Calculated properties

Within HSE, migration of the F interstitial in anatase O₂Ti (+1 charge state) (remark: At the highest saddle the closed shell isn't the lowest electronic state) is found to have a migration barrier (within the (0 0 1) plane) of 3.18 eV. 1L-MoTeSe/1L-GaSe was studied in r²SCAN+rVV10, where its binding energy equals 14.6 meV/Å², its spacing equals 3.55 Å and its interface dipole equals 0.0419 eV. Within r²SCAN, B₆Ti₃V₂ (No. 65) is found to have a mean interband ε2 from 800 to 2500 nm of 24. AlGdNi (No. 189) was studied in r²SCAN, where its states at the Fermi level per eV per atom of its element (Gd 5d) equals 0.66, its states at the Fermi level per eV per atom of its element (Gd 4f) equals 0.041, its states at the Fermi level per eV per atom of its element (Ni 3d) equals 0.43 and its states at the Fermi level per eV per atom of its element (Al 3p) equals 0.52.